r2SCAN run on Y2SiGeO7 (Cm, monoclinic) finished: unit cell volume (Z = 2) = 298.7 Å³